body-centered tetragonal In
functional: DFT (r2SCAN)
cell volume V: 52.62 Å³
number of atoms in the cell: 2
volume per atom: 26.31 Å³

tetragonal ordered Ta2W2.5Mo0.5 (P4/mmm, no. 123)
functional: PET-MAD-S 1.6 (machine-learned potential)
cell volume V: 166.3 Å³
number of atoms in the cell: 10

tetragonal Ti2TaNbNi2Al10 (I4/mmm, no. 139)
functional: GAM
cell volume V (32 atoms): 481.8 Å³

monoclinic Zr4Au (C2/m, no. 12)
functional: DFT (r2SCAN)
cell volume V (Z = 2): 218.1 Å³

cubic Sn2ScTaO6 (Fm-3m, no. 225)
functional: LAK
cell volume V (40 atoms): 549.7 Å³

rhombohedral V2Mn3CoSi2 (R3m, no. 160)
functional: hybrid DFT (HSE06)
cell volume V (hexagonal axes, 24 atoms): 259.2 Å³

rhombohedral ReB3 (R-3m, no. 166)
functional: DFT (r2SCAN)
cell volume V (hexagonal axes): 218.4 Å³
number of formula units Z: 6

rhombohedral LuTaC2 (R-3m, no. 166)
functional: DFT (r2SCAN)
cell volume V (hexagonal axes, Z = 3): 149.3 Å³

Pt6GeGa2 (P-6)
functional: DFT-PBEsol
cell volume V: 136.4 Å³
number of atoms in the cell: 9

hexagonal Cs2RbCo3F9 (P63/mmc, no. 194)
functional: PBE+U
cell volume V (Z = 2): 482.1 Å³
volume per atom: 16.07 Å³

Li2GaCrO4 (P2/c)
functional: r2SCAN+U
cell volume V: 140.5 Å³
number of formula units Z: 2

rhombohedral Y8GeSi3Te4 (R-3m, no. 166)
functional: r2SCAN+rVV10
cell volume V (hexagonal axes): 1311 Å³
number of formula units Z: 3
volume per atom: 27.31 Å³

trigonal ScAl6BSb8 (P3m1, no. 156)
functional: DFT-PBEsol
cell volume V (16 atoms): 454.0 Å³

akimotoite (MgSiO3) (R-3, no. 148)
functional: MACE-MPA-0 (machine-learned potential)
cell volume V (hexagonal axes): 271.3 Å³
number of formula units Z: 6

monoclinic Sr4Ca2SSe3Te2 (C2/m, no. 12)
functional: hybrid DFT (HSE06)
cell volume V (24 atoms): 748.5 Å³

rutile GeO2 (P42/mnm, no. 136)
functional: rigid-ion Morse (force field)
cell volume V: 56.42 Å³
number of atoms in the cell: 6
volume per atom: 9.403 Å³